Simulation summary

## monoclinic MoNbSe5 in P21/m, monoclinic
r2SCAN+rVV10 results
unit cell volume: 306.3 Å³
number of formula units Z: 2

## orthorhombic FeO3Tm in Pnma, orthorhombic
r2SCAN+U results
unit cell volume: 219.2 Å³
number of atoms in the cell: 20

## YSc5N4 in C2/m
PET-OMat-S (machine-learned potential) results
unit cell volume (20 atoms): 299.8 Å³

## YCuF6 in R-3
r²SCAN results
unit cell volume (hexagonal axes, 24 atoms): 324.4 Å³

## TlBa2O3F in I4mm
r2SCAN+rVV10 results
unit cell volume: 252.7 Å³
number of atoms in the cell: 14

## TaS2H in R3m
r2SCAN+D3(BJ) results
unit cell volume (hexagonal axes, Z = 3): 180.2 Å³

## rhombohedral Al4Ge2LaNi in R-3m, rhombohedral
HSE results
unit cell volume (hexagonal axes, 24 atoms): 467.0 Å³
volume per atom: 19.46 Å³

## hexagonal Mg2PtSi in P63/mmc, hexagonal
r2SCAN-L results
unit cell volume (8 atoms): 134.8 Å³

## orthorhombic CoLaO3 in Pnma, orthorhombic
r²SCAN results
unit cell volume: 220.6 Å³
number of formula units Z: 4
volume per atom: 11.03 Å³

## ZnPb2WO5 in P3m1
rev-vdW-DF2 results
unit cell volume: 137.7 Å³
number of formula units Z: 1

## rhombohedral CuNa5Sb2 in R-3m, rhombohedral
r²SCAN results
unit cell volume (hexagonal axes): 635.7 Å³
number of formula units Z: 3
volume per atom: 26.49 Å³

## monoclinic BRbSe3 in P21/c, monoclinic
GGA-PBEsol results
unit cell volume: 526.3 Å³
number of formula units Z: 4

## β-FeLiO2
r²SCAN results
unit cell volume: 285.4 Å³
number of formula units Z: 8

## monoclinic ClF6PRb2 in C2/m, monoclinic
r²SCAN results
unit cell volume: 375.4 Å³
number of formula units Z: 2

## MnO2 in Pnnm
SevenNet-0 (machine-learned potential) results
unit cell volume (Z = 2): 58.45 Å³
volume per atom: 9.742 Å³

## triclinic As2Bi3Ca3PSSe2 in P1, triclinic
r²SCAN results
unit cell volume (Z = 1): 317.2 Å³

## monoclinic IrO5Ru in Cc, monoclinic
r2SCAN+rVV10 results
unit cell volume: 292.6 Å³
number of atoms in the cell: 28

## tetragonal LaNaOTe in P4/nmm, tetragonal
r2SCAN+D3(BJ)-ATM results
unit cell volume (8 atoms): 189.3 Å³

## tetragonal CoMnTiV in P4mm, tetragonal
MACE-MPA-0 (machine-learned potential) results
unit cell volume (Z = 1): 50.05 Å³

## Na2CuHgF7 in Imma
r²SCAN results
unit cell volume: 581.7 Å³
number of formula units Z: 4

## HgPb2I3Cl in Cm
r²SCAN results
unit cell volume (14 atoms): 679.7 Å³

## Mo4S7Se in P3m1
SevenNet-l3i5+D3(BJ) (machine-learned potential) results
unit cell volume: 212.3 Å³
number of atoms in the cell: 12

## trigonal Ga2NP in P3m1, trigonal
PET-MAD-S 1.6 (machine-learned potential) results
unit cell volume: 124.2 Å³
number of formula units Z: 2

## tetragonal Ba3MnO5 in I4/mcm, tetragonal
r²SCAN results
unit cell volume: 622.1 Å³
number of formula units Z: 4